Calculated properties

DFT (PBEsol) gives Mg2HgZnTe2S2 (#42) (remark: doubtful) a low-frequency dielectric constant of 12.1.
r2SCAN meta-GGA gives Ga2S2Te (#109) (+1.5% biaxial strain parallel to (110)) a low-frequency dielectric constant of 8.4.
r2SCAN meta-GGA predicts that NaLa2TaS4O2 (#1) has a low-frequency dielectric constant of 25.5.
r2SCAN meta-GGA gives InS (Pnnm) a low-frequency dielectric constant of 13.6.
DFT-LDA predicts that Mg2SO (#65) ([010], [100] shear strain component = +5.4%) has a low-frequency dielectric constant of 6.8.
DFT (PBEsol) gives La2Zr2O5Te2 (#139) (remark: doubtful) a low-frequency dielectric constant of 20.7.
r2SCAN meta-GGA gives chalcopyrite CaGeN2 a low-frequency dielectric constant of 14.6.
DFT (PBEsol) predicts that MgSbO3 (R-3) (remark: doubtful: two programs disagree under PBEsol) has a low-frequency dielectric constant of 27.9.
r2SCAN meta-GGA predicts that La2Ta2O7F2 (#12) has a low-frequency dielectric constant of 27.5.
r²SCAN and r²SCAN+rVV10 predicts that BeSiSb2 (#122) has a low-frequency dielectric constant of 12.4.
r2SCAN meta-GGA gives MgGeN2 (Cm) a low-frequency dielectric constant of 9.0.
r²SCAN and r²SCAN+rVV10 gives Ba6TeS5 (#12) a low-frequency dielectric constant of 13.3.